Compound & Space group & Functional & Result & observed \\
\hline
thiogallate-type CdAl₂Se₄ & - & r²SCAN+rVV10 & ρ_calc 4.48 g/cm^3; ΔE vs. competing phases -40 meV per atom; atomisation energy per atom 3.76 eV per atom & density = 4.54 g/cm³ (defect chalcopyrite) \\
orthorhombic Li₃CuSiO₄ & Fmm2 & r²SCAN & ρ_calc 3.46 g/cm^3; ΔE vs. competing phases 136 meV per atom; atomisation energy per atom 4.88 eV per atom & - \\
tetragonal AgInS₂ & I-4m2 & PBE & ρ_calc 1.70 g/cm^3; ΔE vs. competing phases 169 meV per atom; atomisation energy per atom 3.01 eV per atom & AgInS2 (chalcopyrite, I-42d): density = 5 g/cm³ (X-ray) \\
ScNi2Si & Cmcm & r²SCAN & ρ_calc 5.85 g/cm^3; ΔE vs. competing phases 62 meV per atom; atomisation energy per atom 5.23 eV per atom; N(E_F) 0.43 per eV per atom & - \\
Fe3Ru2F15 & P-1 & r²SCAN+rVV10 & ρ_calc 4.60 g/cm^3; ΔE vs. competing phases 31 meV per atom; atomisation energy per atom 4.37 eV per atom; N(E_F) 0.19 per eV per atom & - \\
rhombohedral Na₅As₂H & R3m & r²SCAN & ρ_calc 2.48 g/cm^3; ΔE vs. competing phases 26 meV per atom; atomisation energy per atom 2.15 eV per atom & - \\
hexagonal SmZn₉ & P6/mmm & r²SCAN+rVV10 & ρ_calc 7.77 g/cm^3; ΔE vs. competing phases 158 meV per atom; N(E_F) 0.36 per eV per atom & - \\
hexagonal CaIn₂Bi₂ & P6₃/mmc & r²SCAN+rVV10 & ρ_calc 6.77 g/cm^3; ΔE vs. competing phases 2 meV per atom; atomisation energy per atom 2.94 eV per atom; N(E_F) 0.05 per eV per atom & - \\
monoclinic Cs₂MnI₄ & P2₁/m & r²SCAN+rVV10 & ρ_calc 4.27 g/cm^3; ΔE vs. competing phases 3 meV per atom; atomisation energy per atom 2.95 eV per atom & - \\
orthorhombic LuSbSe₃ & Pnma & r²SCAN+rVV10 & ρ_calc 7.04 g/cm^3; ΔE vs. competing phases 48 meV per atom; atomisation energy per atom 4.24 eV per atom & - \\
tetragonal NdThGeP & I4₁md & PBEsol & ρ_calc 7.73 g/cm^3; N(E_F) 0.28 per eV per atom & - \\
BiVO4 & Pmn21 & r²SCAN & ρ_calc 6.04 g/cm^3; atomisation energy per atom 5.11 eV per atom & BiVO4 (pucherite, Pbcn): density = 6.69 g/cm³ \\
rhombohedral LiTlO₂ & R-3m & r²SCAN & ρ_calc 8.49 g/cm^3; atomisation energy per atom 3.57 eV per atom & - \\
tetragonal LaCu₂Si₂ & I4/mmm & r²SCAN & ρ_calc 6.28 g/cm^3; ΔE vs. competing phases -60 meV per atom; atomisation energy per atom 4.83 eV per atom; N(E_F) 0.28 per eV per atom & - \\
orthorhombic ScTaO₄ & P2₁2₁2 & r²SCAN & ρ_calc 6.87 g/cm^3; atomisation energy per atom 7.30 eV per atom & - \\
hexagonal Lu₂Os₃Zn & P6₃/mmc & r²SCAN & ρ_calc 15.85 g/cm^3; ΔE vs. competing phases 65 meV per atom; atomisation energy per atom 6.09 eV per atom; N(E_F) 0.70 per eV per atom & - \\
TiTe2 & R-3m & r²SCAN+rVV10 & ρ_calc 5.93 g/cm^3; ΔE vs. competing phases 12 meV per atom; atomisation energy per atom 4.13 eV per atom; N(E_F) 0.40 per eV per atom & TiTe2 (P-3m1): cohesive energy = 3.84 eV per atom (heats of formation); TiTe2 (hexagonal, P-3m1): density = 6.34 g/cm³ \\
trigonal AuAg₂Sn & P3m1 & r²SCAN & ρ_calc 11.30 g/cm^3; mean distance to the closest neighbouring atom 2.898 Å; cell length a 3.087 Å; unit cell dimension c 9.468 Å; avg. NN distance at the Sn site (12 neighbors) 3.074 Å & - \\
NH4CrCl3 & P-1 & r²SCAN+rVV10 & ρ_calc 2.29 g/cm^3; ΔE vs. competing phases 0 meV per atom; atomisation energy per atom 3.38 eV per atom & - \\
monoclinic La₂MnVO₆ & P2₁/c & r²SCAN+U & ρ_calc 6.37 g/cm^3; ΔE vs. competing phases -2 meV per atom & - \\
triclinic C₂NS₂Cl₃ & P-1 & r²SCAN+D4 & ρ_calc 2.16 g/cm^3; ΔE vs. competing phases 151 meV per atom & - \\
tetragonal LiOsAl₂ & P4/mmm & PBEsol & ρ_calc 7.50 g/cm^3; N(E_F) 0.23 per eV per atom & - \\
monoclinic PtIBr & Pc & r²SCAN+D4 & ρ_calc 7.65 g/cm^3; ΔE vs. competing phases 40 meV per atom & - \\
tetragonal Ta₃Os & P4/mmm & r²SCAN & ρ_calc 18.02 g/cm^3; ΔE vs. competing phases 55 meV per atom; atomisation energy per atom 8.32 eV per atom; N(E_F) 0.34 per eV per atom & - \\
trigonal Na₂Cu₈Se₅ & P3m1 & HSE06 & ρ_calc 5.71 g/cm^3; ΔE vs. competing phases 38 meV per atom & - \\
rhombohedral Au₃TeBr & R3m & r²SCAN+D4 & ρ_calc 9.52 g/cm^3; ΔE vs. competing phases 221 meV per atom & - \\
orthorhombic LiTa₃N₄ & Pnnm & r²SCAN & ρ_calc 12.48 g/cm^3; atomisation energy per atom 6.95 eV per atom; N(E_F) 0.05 per eV per atom & - \\
monoclinic CaNbO₃(OH) & P2₁ & r²SCAN & ρ_calc 4.05 g/cm^3; ΔE vs. competing phases 33 meV per atom; atomisation energy per atom 5.88 eV per atom & - \\
InGaS2 & I4/mcm & optB86b-vdW & ρ_calc 4.49 g/cm^3; ΔE vs. competing phases 40 meV per atom & - \\
GdCo4B & P6/mmm & r²SCAN & ρ_calc 8.99 g/cm^3; ΔE vs. competing phases 51 meV per atom; atomisation energy per atom 5.04 eV per atom; N(E_F) 0.99 per eV per atom & - \\
monoclinic CuScTeS & P2₁/m & r²SCAN & ρ_calc 4.71 g/cm^3; ΔE vs. competing phases 37 meV per atom; atomisation energy per atom 4.49 eV per atom & - \\
rhombohedral TaTeI & R3m & r²SCAN & ρ_calc 8.35 g/cm^3; ΔE vs. competing phases 119 meV per atom; atomisation energy per atom 4.20 eV per atom & - \\